First-principles data

r2SCAN meta-GGA run on orthorhombic cordierite Mg2Al4Si5O18, V_Mg^{×}, Mg-rich limit finished: formation energy without structural relaxation = 11.27 eV, net moment change = 2 Bohr magnetons
r2SCAN meta-GGA run on La3YIr8 in R3m, V_Ir^{×}, Wyckoff 3a, (x, y, z) = (0, 0, 0.81), Ir-rich chemical potentials finished: formation energy without structural relaxation = 2.15 eV, net moment change = 0.0 Bohr magnetons
r2SCAN+rVV10 run on C10H14Cl4CoN4 in C2/c, neutral Co vacancy, Co-rich finished: formation energy without structural relaxation = 4.31 eV, net moment change = -3 Bohr magnetons
r2SCAN+rVV10 run on Ga4SnSb2Te in I-42m, neutral Sn vacancy, Sn-rich (remark: ends as Ga on Sn's site beside a vacancy of Ga) finished: formation energy without structural relaxation = 3.65 eV, net moment change = 0.0 Bohr magnetons
r2SCAN meta-GGA run on CdZn3O4 in P3m1, V_Zn^{×}, 1b site (1/3, 2/3, 0.26), Zn-rich conditions finished: formation energy without structural relaxation = 6.56 eV
r2SCAN meta-GGA run on D023-ZrGa3 in I4/mmm, V_Ga^{×}, 4e site (0, 0, 0.38), under Ga-rich conditions finished: formation energy without structural relaxation = 1.07 eV, net moment change = 0.0 Bohr magnetons
r2SCAN meta-GGA run on Gd2ZnO4 in C2/m, V_Zn^{×}, Zn-rich limit finished: formation energy without structural relaxation = 5.96 eV, net moment change = 2 Bohr magnetons
r2SCAN+rVV10 run on BaAgAs in P63/mmc, V_Ba^{×}, Ba-rich limit finished: formation energy without structural relaxation = 4.07 eV, net moment change = 0.0 Bohr magnetons
r2SCAN meta-GGA run on Cu7Al in Fm-3m, V_Al^{×}, Al-rich limit finished: formation energy without structural relaxation = 2.09 eV, net moment change = 0.0 Bohr magnetons
r2SCAN meta-GGA run on MnFe3B4 in Pm, V_B^{×}, Wyckoff 1a, (x, y, z) = (0.77, 0, 0.64), B-rich chemical potentials finished: formation energy without structural relaxation = 0.92 eV, net moment change = -0.2 Bohr magnetons
r2SCAN meta-GGA run on LuCo2Ge2 in I4/mmm, V_Lu^{×}, Lu-rich limit finished: formation energy without structural relaxation = 3.92 eV, net moment change = 0.0 Bohr magnetons
r2SCAN+rVV10 run on LaCuSb2 in P4/nmm, V_Cu^{×}, Cu-rich limit finished: formation energy without structural relaxation = 0.46 eV, net moment change = 0.0 Bohr magnetons